First-principles data

r2SCAN with HSE06 band edges predicts that Sn vacancy in TiSn7O16 in Immm (site 4i at 0 0 0.25, in the growth that favours it most) has a formation energy with Fermi level in mid gap of 8.20 eV.
r2SCAN with HSE06 band edges gives Ga vacancy in β-Ga2O3 in C2/m (site 4i at 0.09 0 0.29, in the growth that favours it most) (remark: further charges may be stable) a formation energy with Fermi level in mid gap of 5.36 eV.
r2SCAN+rVV10 with HSE06 band edges gives Se on Te's site in Cd2TeSe in I-42d (in the growth that favours it most) a formation energy with Fermi level in mid gap of 0.02 eV.
r2SCAN with HSE06 band edges gives Sb substituting for Sn in silver zinc tin sulfide in I4̄, tetragonal (in the growth that favours it most) a formation energy with Fermi level in mid gap of 0.62 eV.
r2SCAN with HSE06 band edges gives Mg substituting for Ga in Ga₄SnS₇ in Pc, monoclinic (site 2a at 0.5 0.07 0.0, in the growth that favours it most) a formation energy with Fermi level in mid gap of 0.41 eV.
r2SCAN+rVV10 with HSE06 band edges gives a Cu-site vacancy in AgCuGa₂Te₂Se₂ in C2, monoclinic (in the growth that favours it most) a formation energy with Fermi level in mid gap of -0.21 eV.
r2SCAN with HSE06 band edges gives F on O's site in O3-NaRhO2 in R-3m (in the growth that favours it most) a formation energy with Fermi level in mid gap of 2.13 eV.
r2SCAN+rVV10 with HSE06 band edges predicts that a Cd-on-Se antisite defect in MgCd₃Se₄ in P4̄3m, cubic (in the growth that favours it most) has a formation energy with Fermi level in mid gap of 1.79 eV.
r2SCAN+rVV10 with HSE06 band edges predicts that Sm substituting for Ag in AgInTeS in Cc, monoclinic (in the growth that favours it most) (remark: further charges may be stable) has a formation energy with Fermi level in mid gap of 2.18 eV.
r2SCAN with HSE06 band edges predicts that Zr substituting for Y in strontium yttrium oxide in Fd3̄m, cubic (in the growth that favours it most) (remark: further charges may be stable) has a formation energy with Fermi level in mid gap of -1.29 eV.
r2SCAN+rVV10 with HSE06 band edges predicts that a Sb-site vacancy in hexagonal GST-147 in P3̄m1, trigonal (site 2d at 1/3 2/3 0.15, in the growth that favours it most) has a formation energy with Fermi level in mid gap of -0.60 eV.
r2SCAN with HSE06 band edges gives Ga on Y's site in perovskite YGaO3 in Pnma (in the growth that favours it most) (remark: further charges may be stable) a formation energy with Fermi level in mid gap of 1.56 eV.